1. Br2CaH4O2 [C2/m]: SG4 cell volume (18 atoms) 338.8 Å³, volume per atom 18.82 Å³